CsYB4H16 (space group I41/a, #88)
functional: DFT (r2SCAN)
axial strain εa (%) at a volume strain of 1%: 0.34
percent change in lattice parameter c per 1% change in volume: 0.32

In2TaTi3 (space group P-3m1, #164)
functional: DFT (r2SCAN)
computed electronic band gap Eg with SOC included: 0.00 eV

Ag2PtIn (space group P4/mmm)
functional: DFT (r2SCAN)
unscreened Drude ħω_p: 7.21 eV
minimum unscreened plasma energy over polarizations: 6.38 eV
−Re(ε)/Im(ε) at a wavelength of 633 nm: 0.71
solar absorptivity of the opaque material: 28 %
daylight transmission at 10 nm thickness: 37 %
width of the hyperbolic frequency range: 0.00 eV

NaClO4·2H2O (space group P-1, #2)
functional: r²SCAN+rVV10
pressure derivative of the band gap: 127 meV/GPa
computed ∂Eg/∂(ln V): -2.26 eV
computed dE_g^dir/d ln V: -2.70 eV
modulus of hydrostatic compression: 17.8 GPa

ordered BaHf0.5Zr0.5O3 (space group P4/mmm, #123), -1.6% (001) biaxial strain
functional: DFT (r2SCAN)
lattice constant a: 5.824 Å
lattice constant c: 4.221 Å
mass per unit volume: 7.427 g/cm^3
⟨dNN⟩: 2.235 Å
minimum first-shell distance around Zr: 2.071 Å
longest Zr bond length in the first coordination shell: 2.111 Å

CuTa on an Al2O3 substrate
functional: DFT (r2SCAN)
remark: a learned potential made the glass
electrode work function (WF) after interface cleavage: 4.080 eV
rigid work of separation: 1.564 J/m²

PaBa2LiS5 (space group Cmc21, #36)
functional: r²SCAN+rVV10
computed band gap: 1.58 eV

RbSn2P3O12 (space group R-3, #148), Sn_i
functional: r²SCAN with HSE06 band edges
remark: further charges may be stable
zero-phonon energy for electron capture at a centre of charge +4: 4.67 eV
dFC (electron capture, initial charge state +4): 1.58 eV
mean phonon energy ħω for electron capture at q = +4: 64 meV
Huang–Rhys factor S (lower bound, electron capture, q = +4): 24.8
classical barrier for electron capture by multiphonon emission at a center of charge +4: 1.51 eV
vertical emission energy for radiative electron capture by the +4 state: 3.09 eV

Cd2MgCl6 (space group C2/m, #12), two-dimensional crystal, 1L
functional: r²SCAN+D3(BJ)
cleavage energy: 0.19 J/m²

PtSc6As2S3 (space group C2/m, #12)
functional: DFT (r2SCAN)
density of states at the Fermi level with spin-orbit coupling: 0.54 per eV per atom

Pd4La2MgLi3 (space group C222, #21)
functional: optB88-vdW
electronic DOS in a window of about ±0.4 eV centered on the Fermi energy: 0.432 states/eV per atom

a-Ge0.13Te0.22Se0.65
functional: r²SCAN+rVV10
remark: a learned potential made the glass
harmonic cV at 100 K: 0.205 kJ/(kg K)
harmonic cV at 150 K: 0.239 kJ/(kg K)
harmonic cV at 200 K: 0.255 kJ/(kg K)
harmonic cV at 250 K: 0.263 kJ/(kg K)
harmonic cV at 300 K: 0.268 kJ/(kg K)
harmonic cV at 400 K: 0.273 kJ/(kg K)